DFT results

Within PET-MAD-S 1.6 (machine-learned potential), SnSi (space group Pmma, #51) is found to have a unit cell volume of 216.3 Å³, a number of formula units Z of 4 and a volume per atom of 27.04 Å³.